Calculated properties

[r2SCAN meta-GGA] ScVCo [Imma, #74]: small-sphere absorption in water over the 400–700 nm range = 12 μm²/μm³, small-sphere absorption in water over the 700–1350 nm range = 3.7 μm²/μm³